Calculated properties

GeTiO4 [Cmmm] by rigid-ion Morse (force field) => cell volume V (Z = 2) 119.1 Å³
hexagonal Ti4SiC3 [P63/mmc, #194] by r²SCAN => cell volume V 184.8 Å³, number of atoms in the cell 16
hexagonal NbRuGe [P-6m2, #187] by HSE12s => unit cell volume (3 atoms) 45.10 Å³
rhombohedral Rb2Ni9In11 [R-3m, #166] by r²SCAN => unit cell volume (hexagonal axes) 1393 Å³, number of formula units Z 3
rhombohedral SbBiSe2Te [R3m, #160] by PET-OMAD-S+D3(BJ) (machine-learned potential) => unit cell volume (hexagonal axes, Z = 3) 406.5 Å³, volume per atom 27.10 Å³
monoclinic Fe5CoNi [Cm, #8] by r²SCAN => unit cell volume 161.4 Å³, number of atoms in the cell 14
ZrV4Mo [F-43m] by optB88-vdW => volume of the conventional unit cell 366.6 Å³, number of atoms in the cell 24, volume per atom 15.28 Å³
orthorhombic PrRu2B2 [Fddd, #70] by r²SCAN => unit cell volume (Z = 8) 597.2 Å³
orthorhombic ZnSiSbAs [I212121, #24] by r²SCAN0 => unit-cell volume 385.2 Å³, number of atoms in the cell 16
monoclinic RaCaCl4 [P2/c, #13] by r²SCAN+rVV10 => volume of the unit cell (Z = 2) 374.9 Å³
rhombohedral CsScZr2N4 [R-3m, #166] by r²SCAN => cell volume V (hexagonal axes, Z = 3) 349.0 Å³, volume per atom 14.54 Å³
tetragonal CaGdMg2 [P4/mmm, #123] by r²SCAN+rVV10 => conventional cell volume (4 atoms) 117.6 Å³
tetragonal La2PdGa [P4/mmm, #123] by PET-OMat-S (machine-learned potential) => unit-cell volume 104.0 Å³, number of atoms in the cell 4
orthorhombic Ru2Nb3C2N3 [Amm2, #38] by SevenNet-0 (machine-learned potential) => cell volume V 214.9 Å³, number of formula units Z 2, volume per atom 10.74 Å³
tetragonal NbNO [I41md, #109] by GGA-PBEsol => volume of the unit cell (Z = 4) 155.0 Å³
trigonal ordered Si0.5Ge0.5 [P3m1, #156] by BLYP => unit cell volume 141.9 Å³, number of atoms in the cell 6, volume per atom 23.65 Å³